First-principles data

rhombohedral BeCd5Te6 [No. 146]
functional: DFT (PBEsol)
volume of the conventional unit cell (hexagonal axes): 1142 Å³
number of atoms in the cell: 36
volume per atom: 31.71 Å³

orthorhombic Cs2Au2Sn [No. 43]
functional: HSEsol
unit cell volume (40 atoms): 1450 Å³

cubic SrSeF6 [No. 225]
functional: r2SCAN meta-GGA
unit cell volume (32 atoms): 659.2 Å³

MoN [F-43m]
functional: DFT (PBE)
cell volume (Z = 4): 101.2 Å³
volume per atom: 12.65 Å³

Pb2SnS3 [P21/m]
functional: DFT (PBE)
unit-cell volume (12 atoms): 317.5 Å³
volume per atom: 26.46 Å³

TaNbGe2 [P-6m2]
functional: DFT (PBEsol)
unit-cell volume (4 atoms): 85.98 Å³

tetragonal Ba5Ag [No. 123]
functional: r2SCAN+SOC
unit cell volume: 327.8 Å³
number of formula units Z: 1

Ba2AgB2S6 [C2/m]
functional: WC
cell volume V: 492.9 Å³
number of formula units Z: 2

monoclinic Ag2CrGaO4 [No. 12]
functional: r2SCAN meta-GGA
unit-cell volume (16 atoms): 191.8 Å³
volume per atom: 11.99 Å³

Hg3PbS3Te [Pmn21]
functional: PET-OMat-S+D3(BJ) (machine-learned potential)
unit cell volume (16 atoms): 436.1 Å³

cubic CuGeSb [No. 198]
functional: r2SCAN meta-GGA
cell volume (12 atoms): 235.0 Å³

Pd12CuAu6 [R-3]
functional: r2SCAN meta-GGA
unit cell volume (hexagonal axes, Z = 3): 888.1 Å³
volume per atom: 15.58 Å³

RbGe3AsS5 [Cc]
functional: r2SCAN+rVV10
volume of the conventional unit cell: 992.4 Å³
number of atoms in the cell: 40

ilmenite-type MnNiO3 [R-3]
functional: MACE-MPA-0+D3(BJ) (machine-learned potential)
unit-cell volume (hexagonal axes): 296.3 Å³
number of formula units Z: 6

Ba2SrIrO6 [R-3]
functional: r2SCAN meta-GGA
volume of the conventional unit cell (hexagonal axes, 30 atoms): 470.7 Å³
volume per atom: 15.69 Å³

δ-aluminum hydroxide
functional: r2SCAN meta-GGA
unit cell volume (Z = 4): 187.3 Å³

trigonal Hf3VAl2C2 [No. 156]
functional: HSE06 hybrid DFT
cell volume V (8 atoms): 122.5 Å³

tetragonal Rb2AgTeH [No. 123]
functional: DFT (PBEsol)
unit-cell volume: 144.1 Å³
number of atoms in the cell: 5

orthorhombic VAg4 [No. 69]
functional: BEEF-vdW
volume of the unit cell (20 atoms): 348.2 Å³

tetragonal cadmium diphosphide [No. 98]
functional: DFT-LDA
volume of the unit cell (12 atoms): 254.2 Å³
volume per atom: 21.18 Å³

KCd2Zn2P3 [R-3m]
functional: r2SCAN meta-GGA
volume of the unit cell (hexagonal axes): 537.6 Å³
number of formula units Z: 3

GaAl3As2Sb2 [Cm]
functional: DFT (PBEsol)
conventional cell volume: 412.7 Å³
number of formula units Z: 2

CrN2 [P63/mmc]
functional: DFT (PBEsol)
unit cell volume: 45.97 Å³
number of formula units Z: 2
volume per atom: 7.662 Å³

monoclinic Ag2CdSiSe3Te [No. 8]
functional: HSE06 hybrid DFT
unit cell volume: 436.1 Å³
number of atoms in the cell: 16
volume per atom: 27.26 Å³

monoclinic copper(II) fluoride
functional: HSEsol
conventional cell volume (6 atoms): 67.62 Å³
volume per atom: 11.27 Å³

orthorhombic Sr2IrRhZn4 [No. 38]
functional: DFT (PBEsol)
cell volume V: 330.6 Å³
number of atoms in the cell: 16

rhombohedral Ti2RuIr2Ge2 [No. 160]
functional: r2SCAN meta-GGA
unit cell volume (hexagonal axes): 322.6 Å³
number of atoms in the cell: 21

Ba3Pb2Ge7 [C2/m]
functional: DFT (PBE)
unit cell volume: 667.4 Å³
number of atoms in the cell: 24

monoclinic Nb2Sn3Se10 [No. 12]
functional: r2SCAN+rVV10
volume of the unit cell: 769.9 Å³
number of atoms in the cell: 30
volume per atom: 25.66 Å³

monoclinic Fe2Al2Si3 [No. 7]
functional: r2SCAN meta-GGA
cell volume: 747.0 Å³
number of atoms in the cell: 56

tetragonal strontium titanate [No. 127]
functional: DFT (PBEsol)
cell volume V: 118.5 Å³
number of atoms in the cell: 10

trigonal Co2PbGe2 [No. 164]
functional: HISS
unit cell volume: 77.86 Å³
number of formula units Z: 1